## AgAlAu$_4$Mg$_2$ [R$\bar{3}$m, no. 166], (11$\bar{2}$0) surface, 6.8 Å film
r2SCAN meta-GGA results
remark: doubtful
workfunction: 4.34 eV

## InMoO$_3$ [P2$_1$/c, no. 14]
r2SCAN meta-GGA results
formation energy: -1.81 eV atom⁻¹

## Fe8Ir [I4/mmm], double counting: fixed, kelvin: 600
r2SCAN+DMFT at 600 K with a fixed double counting results
proportion of states on the magnetic ions at the poorer edge of the DMFT band gap, defined as 0 if the gap is absent or set by a broad band: 0.00 %

## scheelite-type BaO$_4$W [I4$_1$/a, no. 88], Cl at the O position (Cl$_{O}$)
HSE06 hybrid DFT results
(0/1+) level relative to the valence band maximum: 3.90 eV
(0/1+) level's depth below the conduction band minimum: 2.42 eV
(1−/0) level relative to the valence band maximum: 5.37 eV
(1−/0) level's depth below the conduction band minimum: 0.94 eV

## Al$_4$As$_2$PSb [R3m, no. 160]
DFT (PBEsol) results
incompressibility: 69 GPa

## C$_{19}$H$_{24}$Cl$_2$N$_2$O$_9$ [P1, no. 1]
r2SCAN + spin-orbit coupling results
valence-band spin splitting Δ$_v$: 0.00 meV
CB spin splitting: 0.00 meV

## In$_2$MgTe$_4$ [I$\bar{4}$, no. 82]
r2SCAN+rVV10 results
cell volume per atom: 35.3 Å3/atom

## Cs$_3$HO$_8$S$_2$ [C2/m, no. 12]
r2SCAN meta-GGA results
electron effective mass for density of states calculations: 0.48 m_0
effective density of states in the conduction band at 300 K: 8.4e+18 cm^-3
energy separation to the next conduction band: 1.31 eV
m$_h$: 16 m_0
valence band DOS mass: 19 m_0
N$_V$ (300 K): 2.1e+21 cm^-3